compound & symmetry & functional & result \\
\hline
Y4AsO4Cl & C2/m & SevenNet-l3i5 (machine-learned potential) & unit cell volume 364.4 Å³; number of formula units Z 2 \\
FrKNaP & P-3m1 & PET-MAD-S 1.6 (machine-learned potential) & unit cell volume 326.0 Å³; number of formula units Z 2; volume per atom 40.75 Å³ \\
Rb2LiLuSb2 & Ibam & r2SCAN+rVV10 & unit cell volume 851.0 Å³; number of formula units Z 4 \\
Ta2W3C2N3 & Pm & AM05 & unit cell volume (10 atoms) 103.8 Å³ \\
KSrLa3Te10 & I4mm & rev-vdW-DF2 & unit cell volume (30 atoms) 993.0 Å³; volume per atom 33.10 Å³ \\
Ca2GeO4 & P21/c & rigid-ion Morse (force field) & unit cell volume 404.9 Å³; number of formula units Z 4 \\
FePd7 & Fm-3m & EAM (force field) & unit cell volume (32 atoms) 459.4 Å³ \\
Al8P7Sb & Cm & DFT (PBE) & unit cell volume 699.9 Å³; number of formula units Z 2; volume per atom 21.87 Å³ \\
TiZrGeSi3 & C222 & r2SCAN+D3(BJ)-ATM & unit cell volume 373.8 Å³; number of formula units Z 4 \\
NaCu15Ga16Te16S16 & P1 & r2SCANh & unit cell volume (64 atoms) 1462 Å³; volume per atom 22.85 Å³ \\
Rh2ZrSi & Cmcm & DFT (r2SCAN) & unit cell volume (Z = 4) 245.6 Å³; volume per atom 15.35 Å³ \\
BiBr3 & P6322 & PET-OMat-S+D3(BJ) (machine-learned potential) & unit cell volume 267.5 Å³; number of formula units Z 2 \\